trigonal CaMg₂As₂(0001)/rhombohedral GeSb₂Te₄(0001) by r²SCAN+rVV10 with HSE06 band edges => VBM of CaMg₂As₂ relative to GeSb₂Te₄ 0.435 eV, CBM of CaMg₂As₂ relative to GeSb₂Te₄ 2.05 eV
rhombohedral KDyS₂(0001)/monoclinic V₂O₅(001) by r²SCAN+rVV10 with HSE06 band edges (remark: 4f levels left out) => VBM of KDyS₂ relative to V₂O₅ 2.12 eV, CBM of KDyS₂ relative to V₂O₅ 2.45 eV
tetragonal AlInP₂(112) [zincblende (110)]/B3 BeTe(110) by r²SCAN+rVV10 with dielectric-dependent hybrid r²SCAN band edges (remark: not checked against measurements) => VBM of AlInP₂ relative to BeTe -0.35 eV, CBM of AlInP₂ relative to BeTe -0.70 eV
rhombohedral SnSb₂Te₄(0001)/ε-GaSe(0001) by r²SCAN+rVV10 with HSE06 band edges => VBM of SnSb₂Te₄ relative to GaSe 0.673 eV, CBM of SnSb₂Te₄ relative to GaSe -0.890 eV